DFT results

Calculations on MnSiO3 [P21/c] with PBE yield an elastic constant C33 of 230 GPa, an elastic constant C44 of 46.5 GPa and an elastic constant C66 of 22.1 GPa.
With HSE06, we obtain for IrTi₂Si₂ [P4/mbm, tetragonal] an elastic constant C33 of 297.8 GPa, an elastic constant C44 of 135.1 GPa, a Poisson's ratio (Hill average) of 0.225, a longitudinal speed of sound in a polycrystal of 6.980 km/s, a transverse speed of sound in a polycrystal of 4.157 km/s and an elastic Debye temperature of 562.9 K.
With vdW-DF-C09, we obtain for GeBr₂ (germanium(II) bromide) [P3̄m1, trigonal] an elastic constant C33 of 29.72 GPa, an elastic constant C44 of 10.85 GPa and a Poisson's ratio (Hill average) of 0.277.
Calculations on Ti2Ru3IrAl2 [P4/mmm] with PBEsol yield an elastic constant C33 of 434.9 GPa, an elastic constant C44 of 98.92 GPa, a Poisson's ratio (Hill average) of 0.281, a longitudinal speed of sound in a polycrystal of 6.354 km/s, a transverse speed of sound in a polycrystal of 3.504 km/s and an elastic Debye temperature of 485.9 K.
With revPBE, we obtain for rutile-type cobaltous fluoride an elastic constant C33 of 166 GPa, an elastic constant C44 of 31.3 GPa and an elastic constant C66 of 69.0 GPa.
Calculations on β-HfB₂O₅ with B3LYP yield an elastic constant C33 of 445 GPa, an elastic constant C44 of 154 GPa and an elastic constant C66 of 124 GPa.
With PBEsol, we obtain for Sn₂AlCo₂ [P3̄m1, trigonal] an elastic constant C33 of 251.5 GPa, an elastic constant C44 of 78.67 GPa, a Poisson's ratio (Hill average) of 0.282, a longitudinal speed of sound in a polycrystal of 5.370 km/s, a transverse speed of sound in a polycrystal of 2.959 km/s and an elastic Debye temperature of 392.2 K.
Calculations on Cu₃Pt₂Ba [P6/mmm, hexagonal] with PBEsol yield an elastic constant C33 of 234.1 GPa, an elastic constant C44 of 60.41 GPa, a Drude plasma energy (mean over directions) of 4.577 eV, a Drude plasma energy (in the basal plane) of 4.131 eV, a Drude plasma energy (along c) of 5.359 eV and a resistivity times mean free path, ρλ (mean over directions) of 17.04 10⁻¹⁶ Ω m².